[r2SCAN meta-GGA] IrPt2B2 (space group P63/mmc, #194): volume of the conventional unit cell (10 atoms) = 120.9 Å³
[PET-OMat-S (machine-learned potential)] LaSnSiSb (space group Pmmm, #47): volume of the conventional unit cell = 101.9 Å³, number of formula units Z = 1, volume per atom = 25.48 Å³
[GFN1-xTB (tight binding)] CuPt-ordered InGaP2 (space group R3m, #160): volume of the unit cell (hexagonal axes, 12 atoms) = 289.4 Å³, volume per atom = 24.12 Å³
[MACE-MPA-0 (machine-learned potential)] potassium ferrate(V) (space group I4/mmm, #139): unit cell volume (Z = 2) = 289.6 Å³, volume per atom = 18.10 Å³